First-principles data

At the r²SCAN+U level, Sr2LaMn2O7 (space group I4mm) shows a unit cell volume (Z = 2) of 300.7 Å³.
At the SevenNet-l3i5 (machine-learned potential) level, GeO<sub>2</sub> (space group P6<sub>4</sub>22) shows a unit cell volume (9 atoms) of 151.0 Å³ and a volume per atom of 16.78 Å³.
According to r²SCAN+rVV10, Pb<sub>3</sub>TiO<sub>6</sub> (space group Cc) has a unit cell volume (Z = 4) of 626.0 Å³.
At the DFT (PBEsol) level, rock-salt MgSe (space group Fm-3m) shows a unit cell volume of 161.7 Å³ and a number of atoms in the cell of 8.
According to DFT-LDA, ZrPtPd4 (space group F-43m) has a unit cell volume (24 atoms) of 371.9 Å³ and a volume per atom of 15.50 Å³.
At the DFT-LDA level, Sn<sub>6</sub>S<sub>5</sub>Se (space group P-3m1) shows a unit cell volume of 281.7 Å³ and a number of formula units Z of 1.
At the rVV10 level, Au2ClF3 (space group C2) shows a unit cell volume of 214.0 Å³ and a number of formula units Z of 2.
At the r2SCAN meta-GGA level, CuReO<sub>4</sub> (space group P3<sub>1</sub>21) shows a unit cell volume (18 atoms) of 301.7 Å³.
At the r²SCAN+rVV10 level, Y<sub>4</sub>RuNi<sub>3</sub> (space group P4/mmm) shows a unit cell volume of 152.0 Å³ and a number of formula units Z of 1.
At the DFT (PBEsol) level, FeNiAgPb (space group P4mm) shows a unit cell volume (4 atoms) of 62.99 Å³.
At the PET-OMat-S (machine-learned potential) level, K<sub>4</sub>NiPdAs<sub>4</sub> (space group C2/m) shows a unit cell volume of 566.0 Å³ and a number of formula units Z of 2.
At the HSE06 hybrid DFT level, MgY<sub>2</sub>B<sub>6</sub> (space group P6/mmm) shows a unit cell volume (9 atoms) of 101.7 Å³.
At the mBEEF level, Hg<sub>3</sub>SSe<sub>2</sub> (space group P3m1) shows a unit cell volume (12 atoms) of 341.9 Å³.
At the rigid-ion Morse (force field) level, Ba<sub>2</sub>SrZr<sub>2</sub>SnO<sub>9</sub> (space group P3m1) shows a unit cell volume (Z = 1) of 215.6 Å³.
At the r²SCAN+D3(BJ) level, WMoS2Se2 (space group P2/m) shows a unit cell volume (12 atoms) of 230.3 Å³ and a volume per atom of 19.19 Å³.
At the PET-OMAD-S (machine-learned potential) level, Cu<sub>2</sub>HfP<sub>2</sub> (space group P-3m1) shows a unit cell volume of 74.30 Å³, a number of atoms in the cell of 5 and a volume per atom of 14.86 Å³.
At the r2SCAN meta-GGA level, Mg2Cd3ZnTe6 (space group P-4m2) shows a unit cell volume (Z = 1) of 402.9 Å³ and a volume per atom of 33.58 Å³.
At the r²SCAN+rVV10 level, Ga<sub>5</sub>BiP<sub>4</sub> (space group P3m1) shows a unit cell volume of 1703 Å³ and a number of atoms in the cell of 80.
According to r2SCAN meta-GGA, Ca2AgAu2Zn (space group Ibam) has a unit cell volume (Z = 4) of 534.5 Å³ and a volume per atom of 22.27 Å³.
According to r²SCAN+rVV10, La<sub>7</sub>Ta<sub>3</sub>W<sub>4</sub>O<sub>30</sub> (space group P-1) has a unit cell volume (44 atoms) of 573.3 Å³ and a volume per atom of 13.03 Å³.
According to DFT (PBE), YAu<sub>6</sub>In (space group Pmm2) has a unit cell volume of 156.3 Å³ and a number of atoms in the cell of 8.
According to MACE-MPA-0 (machine-learned potential), TiRhAgSn (space group F-43m) has a unit cell volume (Z = 4) of 274.7 Å³.
According to r²SCAN+rVV10, Bi<sub>3</sub>GaTe<sub>6</sub> (space group Cmc2<sub>1</sub>) has a unit cell volume of 1363 Å³ and a number of formula units Z of 4.
According to r²SCAN+D3(BJ), Sb<sub>2</sub>SeTe<sub>2</sub> (space group C2/m) has a unit cell volume (10 atoms) of 308.9 Å³.